1. Au₂BaMg₉ in I4₁/amd: DFT (r2SCAN) CIE L* 87, CIELAB a* 2, b* (CIELAB color) 0.00, chroma C* 2
2. Au₂SbSc in P4/mmm: DFT (r2SCAN) CIE L* 80, CIELAB a* 0.00, b* (CIELAB color) 2, chroma C* 2
3. Pt₃RhSi₄ in Pm: DFT (r2SCAN) CIE L* 71, CIELAB a* 1, b* (CIELAB color) -3, chroma C* 3
4. Cu₃La₃Pd₂ in Cmcm: DFT (r2SCAN) CIE L* 74, CIELAB a* 7, b* (CIELAB color) 3, chroma C* 7